V2Si (Pnma) was studied in r2SCAN, where its CIELAB lightness L* equals 79, its colour parameter a* equals 1, its CIELAB b* equals 1 and its metric chroma C*ab equals 2.